Simulation summary

| Formula | Symmetry | Functional | Result |
|---|---|---|---|
| half-Heusler TiPdGe | - | r2SCAN+SOC | volume of the unit cell (Z = 4) 207.1 Å³ |
| Ir2Ni4In2C | P4/mmm | DFT-PBEsol | unit cell volume (Z = 1) 114.4 Å³ |
| NaBiHf2O6 | Amm2 | DFT-PBEsol | volume of the conventional unit cell (20 atoms) 275.6 Å³ |
| PtNi3Si4 | Pm | DFT-PBEsol | unit cell volume 100.9 Å³; number of atoms in the cell 8 |
| LaTlOSe2 | Aem2 | DFT-PBEsol | cell volume V (Z = 4) 460.5 Å³; volume per atom 23.02 Å³ |
| AlB2-type TaB2 | P6/mmm | DFT-PBEsol | unit cell volume (3 atoms) 27.09 Å³; volume per atom 9.029 Å³ |
| BeZn2CdSeTe3 | Cm | PET-OMAD-S (machine-learned potential) | cell volume V 423.2 Å³; number of formula units Z 2 |
| Cs2KInCl6 | R-3 | DFT-PBEsol | unit cell volume (hexagonal axes, 30 atoms) 967.0 Å³ |
| tetragonal HfO2 | - | MS0 | unit cell volume (6 atoms) 65.92 Å³ |
| TaCoNiSi3 | R3m | DFT-PBEsol | cell volume (hexagonal axes, 18 atoms) 248.6 Å³ |
| GaAlSb2 | Pmm2 | DFT-PBEsol | cell volume (12 atoms) 347.5 Å³ |
| ZrTiSi2Te2 | P4mm | DFT-PBEsol | conventional cell volume 117.4 Å³; number of formula units Z 1 |
| Au2Be | I4/mmm | DFT-r2SCAN | volume of the unit cell 86.22 Å³; number of atoms in the cell 6 |
| Bi2Sb4O8BrCl | I4/mmm | SG4 | cell volume 517.0 Å³; number of atoms in the cell 32; volume per atom 16.16 Å³ |
| Zn5HgS4Se2 | P3m1 | DFT-r2SCAN | unit-cell volume 259.7 Å³; number of formula units Z 1 |
| Mg3STe2 | P3m1 | DFT-PBEsol | volume of the unit cell (Z = 1) 176.6 Å³ |
| AgInTe2 | Pca21 | DFT-PBEsol | volume of the unit cell 532.0 Å³; number of atoms in the cell 16 |
| Sr2ZrTiO6 | P4/mmm | MACE-MPA-0 (machine-learned potential) | unit cell volume 134.9 Å³; number of formula units Z 1; volume per atom 13.49 Å³ |
| Al2NP | R3m | r2SCAN+D3(BJ) | cell volume (hexagonal axes, 12 atoms) 178.1 Å³ |
| Lu6RuO12 | R-3 | DFT-r2SCAN | cell volume V (hexagonal axes) 718.8 Å³; number of formula units Z 3 |
| Al2TeSSe | Cc | rSCAN | cell volume 574.3 Å³; number of atoms in the cell 20; volume per atom 28.72 Å³ |
| KPtF6 | R-3 | DFT-r2SCAN | volume of the unit cell (hexagonal axes, 24 atoms) 344.4 Å³ |
| CaTaIr2Al | I-4m2 | DFT (LDA) | cell volume V 185.0 Å³; number of atoms in the cell 10 |
| Fe4Pt5Ni7 | Cmm2 | PET-OMat-S (machine-learned potential) | unit-cell volume (Z = 2) 407.5 Å³ |
| Sc2Mg2C | P-3m1 | DFT-r2SCAN | unit cell volume (5 atoms) 100.6 Å³; volume per atom 20.12 Å³ |
| InAlP2 | I-42d | N12 | cell volume 353.8 Å³; number of atoms in the cell 16 |
| SrS2O6 | R3 | r2SCAN+D3(BJ)-ATM | volume of the unit cell (hexagonal axes, 27 atoms) 506.0 Å³ |
| Nb2WO7F | Cmmm | r2SCAN+U | unit-cell volume (Z = 2) 262.2 Å³; volume per atom 11.92 Å³ |
| Eu3V2O7 | I4/mmm | DFT-r2SCAN | conventional cell volume (Z = 2) 292.6 Å³ |
| Y4Ir7Si6 | Im-3m | DFT-HSE06 | unit-cell volume (34 atoms) 556.1 Å³ |
| InGaTe2 | R3m | r2SCAN+rVV10 | volume of the unit cell (hexagonal axes, 12 atoms) 398.2 Å³ |
| Bi2CdMnO6 | R3 | r2SCAN+U | unit cell volume (hexagonal axes) 396.3 Å³; number of atoms in the cell 30 |